Computed values

- alpha-Cr: r2SCAN meta-GGA unit cell volume (2 atoms) 22.41 Å³